Mg2PtSi (magnesium platinum silicide) (space group P63/mmc) by phonons alone in r2SCAN, at 300 K => electronic mean free path ℓ at T = 300 K calculated with r²SCAN 16.4 nm